compound  symmetry  system  functional  remark  result
monoclinic CsC2O2  #12  uniaxially strained by +2.4% along [010]  GGA-PBEsol  -  energy difference ΔE with respect to the unstrained lattice 0.835 meV per atom; longitudinal stress in uniaxial tension (+) or compression (−) 0.590 GPa
Ti4Ni2P3  Amm2  -  r²SCAN  -  nearest-neighbour Ni–P distance 2.30 Å; nearest-neighbour Ti–P distance 2.42 Å
monoclinic MgAl4O7  #15  -  r²SCAN  -  electron effective mass along a direction 7° from [100] 0.41 m₀; electron effective mass at 7° from c* 0.42 m₀; effective electron mass in the b direction 0.42 m₀
Si4N2O5 glass  -  interstitial Ag atom (Ag_i), site-averaged  HSE  this method missed its lab check in oxides; a learned potential made the glass; HSE06 spreads holes too much in silica; only 1 of 6 sites gave a value  vertical defect level above Ev, charge state +2 to +1 0.28 eV; energy separation from the vertical +2 → +1 level up to the conduction band edge 4.78 eV; vertical defect level above Ev, charge state +1 to +2 -1.81 eV; energy separation from the vertical +1 → +2 level up to the conduction band edge 6.87 eV
rhombohedral CuInF6  #148  temp. 300 K  r²SCAN  -  median free path of the heat carriers 36 nm; median vg of heat-carrying phonons 3.2 km/s; median lifetime of the phonons responsible for heat conduction 12 ps
orthorhombic CsAgCu2Cl4  #23  -  r2SCAN+rVV10  -  convex hull distance ΔE_hull 60 meV per atom; E_coh 3.22 eV per atom; density 3.85 g/cm3
orthorhombic Ca6MgAg2  #71  -  r²SCAN  -  plasma frequency 2.77 eV; root-mean-square Fermi velocity 3.27 ×10⁵ m/s; λ × ρ0 23.2 ×10⁻¹⁶ Ω m²; lowest plasma frequency ωp 2.44 eV; largest principal plasma frequency 3.12 eV; electrical resistivity times electron mean free path (ρ·λ) for transport along the best axis 19.3 ×10⁻¹⁶ Ω m²
hexagonal K3NdSi2O7  #193  -  r²SCAN  -  ⟨V_Bader⟩(K) 20.2 Å³; ⟨V_Bader⟩(Nd) 16.9 Å³; ⟨V_Bader⟩(Si) 2.8 Å³; ⟨V_Bader⟩(O) 17.8 Å³
tetragonal Ta2CrFe  #123  -  r²SCAN  -  Fermi-level density of states g(EF) in the presence of SOC 0.69 per eV per atom; E_coh with spin-orbit coupling 5.79 eV per atom
rhombohedral Ag2Al3  #166  -  r²SCAN  -  heat of formation -0.02 eV per atom
orthorhombic CaRhGa4  #51  -  r²SCAN  -  plasma frequency 3.86 eV; root-mean-square Fermi velocity 6.97 ×10⁵ m/s; λ × ρ0 24.6 ×10⁻¹⁶ Ω m²; lowest plasma frequency ωp 3.23 eV; largest principal plasma frequency 4.74 eV; electrical resistivity times electron mean free path (ρ·λ) for transport along the best axis 17.1 ×10⁻¹⁶ Ω m²
Cs2MnSnCl6  Fm-3m  -  r2SCAN+U+rVV10  -  Vzz at the Cs nucleus 0.00 ×10²¹ V/m²; Vzz at the Mn nucleus 0.00 ×10²¹ V/m²; Vzz at the Sn nucleus -0.186 ×10²¹ V/m²; electric field gradient asymmetry η at the tin nucleus 0.00; Vzz at the Cl nucleus 9.59 ×10²¹ V/m²; electric field gradient asymmetry η at the chlorine nucleus 0.00
monoclinic RbSc21Se30  #12  face: (1 5 4)  r²SCAN  -  average surface energy γ_avg of the Wulff particle 0.19 J m-2; largest {hkl} Wulff area fraction 75 %; flatness of the Wulff construction 6.11; elongation of the Wulff shape 1.07; particle sphericity from the Wulff construction 0.54; formation energy of a 5 nm nanoparticle -1.870 eV per atom
hexagonal Hf4ZnInC2  #187  -  r²SCAN  -  ⟨V_Bader⟩(Hf) 14.2 Å³; ⟨V_Bader⟩(Zn) 23.6 Å³; ⟨V_Bader⟩(In) 27.3 Å³; ⟨V_Bader⟩(C) 14.0 Å³
In2CrF6  P-1  -  r2SCAN+U  -  calculated smallest direct gap 1.71 eV
LaGeS3  P21/c  (10-2) surface, ending in S over La  r²SCAN  -  mean of the two principal surface stresses (tension positive) -0.1 N/m
orthorhombic Cs2MgGe  #63  -  r²SCAN  -  net spin moment 0.00 Bohr magnetons per atom
triclinic CuW2O6  #1  -  r²SCAN  -  heat of formation -2.01 eV per atom
ZrTa5C6  C2/m  -  r²SCAN  -  reflectance (λ = 450 nm) 27 %; reflectance (λ = 550 nm) 47 %; reflectance (λ = 633 nm) 65 %; reflectance (λ = 650 nm) 66 %
monoclinic RbMgVCl6  #5  -  r2SCAN+U+rVV10  -  nearest-neighbour V–Cl distance 2.38 Å; nearest-neighbour Mg–Cl distance 2.48 Å; nearest-neighbour Rb–Cl distance 3.23 Å
alpha-GeSe  Pnma  -  r2SCAN + SOC  The undoped crystal's own electrons and holes change the coefficient by 10 μV/K or more up to 10¹⁸ per cm³ at 900 K, and the second set's often at heavier doping and lower temperature too. Those values hang on the gap, and on giving electrons and holes the same relaxation time. r2SCAN usually makes a gap too narrow. HSE06 gives these bands a gap of 1.34 eV  Seebeck coefficient Sa of the undoped material at 600 K -717 μV K⁻¹; Seebeck coefficient Sa of the undoped material at 900 K -504 μV K⁻¹; Seebeck coefficient Sb of the undoped material at 600 K -110 μV K⁻¹; Seebeck coefficient Sb of the undoped material at 900 K -55 μV K⁻¹; intrinsic c-axis thermopower at 600 K -203 μV K⁻¹; intrinsic c-axis thermopower at 900 K -226 μV K⁻¹
tetragonal SmIr2P2  #129  -  r²SCAN  -  V/N 16.3 Å³/atom
defect chalcopyrite CdGa2Se4  #82  -  r2SCAN+rVV10  -  nearest-neighbour Ga–Se distance 2.41 Å; nearest-neighbour Cd–Se distance 2.64 Å
orthorhombic ZnNiTiO(PO4)2  #62  -  r2SCAN+U  -  V/N 11.7 Å³/atom